Ag3VS3Se (R3m, rhombohedral) by r²SCANh+SOC → unit cell volume (hexagonal axes) 662.0 Å³, number of atoms in the cell 24
NdN (P63mc) by PBE → unit cell volume 80.92 Å³, number of formula units Z 2
YCo3B2 (P6/mmm, hexagonal) by SevenNet-0 (machine-learned potential) → unit cell volume 65.71 Å³, number of formula units Z 1, volume per atom 10.95 Å³
TaTi3V6W2 (R3m, rhombohedral) by PBEsol → unit cell volume (hexagonal axes, 36 atoms) 540.2 Å³
CaPdSiN (P4/nmm) by PBEsol → unit cell volume 124.0 Å³, number of atoms in the cell 8
Ba3AsN (P63/mmc) by r²SCAN+rVV10 → cell volume (10 atoms) 298.0 Å³
Bi2Ti2O7 (P2_12_12_1, orthorhombic) by r2SCAN → unit cell volume 571.6 Å³, number of formula units Z 4, volume per atom 12.99 Å³
Heusler TiFe2Sn by r2SCAN → volume of the conventional unit cell 215.4 Å³, number of formula units Z 4, volume per atom 13.46 Å³